Simulation summary

- Y23Al8RhO48 [P1]: r2SCAN density 5.01 g/cc, energy above the lowest-energy combination of other phases 35 meV per atom, cohesive energy (E_coh) 6.95 eV/atom
- LaNiRhGa2 [P4/nmm]: r2SCAN (remark: metallic, and in good metals electrons carry most of the heat) B/G ratio 2.87, longitudinal wave speed cL 4.56 km s⁻¹, transverse acoustic velocity 2.22 km s⁻¹, average speed of sound 2.50 km s⁻¹, T_Debye 284 K, amorphous limit of the lattice thermal conductivity 0.73 W/m-K
- Rb2Fe(SO4)2·6H2O Tutton salt: r2SCAN+U 4p orbital population per Rb atom (occupied states) 6.0, rubidium 4p band centre (filled states only, valence band top at zero) -10.20 eV, 3d orbital population per Fe atom (occupied states) 6.2, iron 3d band centre (filled states only, valence band top at zero) -3.08 eV, 1s orbital population per H atom (occupied states) 0.4, hydrogen 1s band centre (filled states only, valence band top at zero) -8.84 eV
- Mo1 Rh2 V5 [Amm2]: r2SCAN single-crystal elastic constant C44 79.9 GPa, single-crystal elastic constant C55 111 GPa, single-crystal elastic constant C66 79.9 GPa